## Ge1 Sb1 Y2 in No. 63
r²SCAN+rVV10 results
nearest neighbours (Ge–Ge): 2.86 Å
nearest neighbours (Y–Sb): 2.97 Å

## Ti2MoSn in P4/mmm, (110) surface, ending in Ti2MoSn over Ti2MoSn
r2SCAN results
surface energy: 1.7 J/m²

## Al1 Ir5 in No. 65
r2SCAN results
colour CIELAB (L*): 85
colour CIELAB (a*): 0.00
colour CIELAB (b*): 2
colour CIELAB (C*): 2

## Fe5Ge in P-3m1, (0001) surface, ending in Ge over Fe
r2SCAN results
work function: 4.9 eV